First-principles data

Compound; Space group; Theory; Absorption of a small sphere in water (400 to 700 nm) [μm²/μm³]; Absorption of a small sphere in water (700 to 1350 nm) [μm²/μm³]
Ga3InMg3; C2/m, monoclinic; r2SCAN; 7.8; 2.9
CLa6Se5; C2/m, monoclinic; r²SCAN+rVV10; 13; 26
Y6NiSe3S2; C2/m; r2SCAN; 20; 12
AgCl4CsTl; Cmcm, orthorhombic; r²SCAN+rVV10; 6.9; 22
Y4NiS3; P2/c; r2SCAN; 22; 12
La2RhSr; P63/mmc, hexagonal; r2SCAN; 24; 7.6
AsBiLa4Te2; P2/m, monoclinic; r²SCAN+rVV10; 9.4; 14
Ca5Pd6Si6; Im-3m; r2SCAN; 18; 11
AuGaLa6; I4/mmm, tetragonal; r2SCAN; 15; 3.1
CNdRh3; Pm-3m, cubic; r2SCAN; 10; 3.7
Hf3Ag2; I4/mmm; r2SCAN; 15; 6.0
SrAuGa2Sn; Imm2; r2SCAN; 14; 5.5
As2CrO2Y2Zn; P-4m2, tetragonal; r2SCAN; 3.5; 5.7
Ag2Ge2Sr; I4/mmm, tetragonal; r2SCAN; 17; 12
CaPt2AuO6; Cmmm; r2SCAN; 6.7; 4.8
CaIr3P2; C2/m, monoclinic; r2SCAN; 12; 4.5
La3Si5; P-62c, hexagonal; r2SCAN; 14; 4.4
BInIr2; Imm2, orthorhombic; r2SCAN; 14; 5.5
BaBi2CuS4; Cmcm, orthorhombic; r²SCAN+rVV10; 7.7; 3.7
Ba2Zn4Ga3Al; P-4m2; r2SCAN; 15; 7.0
V6NiAs; Pm-3; r2SCAN; 11; 2.6
Zr2WAl3; R-3m; r2SCAN; 14; 5.4
MgN6Sc3Zr2; C2/m, monoclinic; r2SCAN; 4.0; 24
B6CeCr2; Immm, orthorhombic; r2SCAN; 15; 4.9
Au3Y; Pmmn, orthorhombic; r2SCAN; 26; 4.7
Ga4PdRhY2; Amm2, orthorhombic; r2SCAN; 19; 6.3
As6Ca3Hf2Ti; C2/m, monoclinic; r2SCAN; 15; 5.0
Mo6TiV; P4/mmm, tetragonal; r2SCAN; 10; 3.7
Au4Ga3GeSr2; P-4m2, tetragonal; r2SCAN; 24; 3.9
Hg2U; P6/mmm, hexagonal; r2SCAN; 13; 3.5
AsRhTi; Pnma, orthorhombic; r2SCAN; 12; 3.6
Ca3GaAlGe2; Imm2; r2SCAN; 11; 5.1